Simulation summary

NbW8 [I4/mmm] by DFT-r2SCAN => density of states at the Fermi level 0.35 per eV per atom
Mg6CuSi [Amm2] by DFT-r2SCAN => density of states at the Fermi level 0.35 per eV per atom
CaZrAs2 [R3m] by DFT-r2SCAN => density of states at the Fermi level 0.17 per eV per atom
Ag2CdIn2 [C2/m] by DFT-r2SCAN => density of states at the Fermi level 0.23 per eV per atom